formula	space group	functional	absorption of a small sphere in water (400 to 700 nm) [μm²/μm³]	absorption of a small sphere in water (700 to 1350 nm) [μm²/μm³]
Ca3RhSi3	Cmcm, no. 63	r²SCAN	19	5.4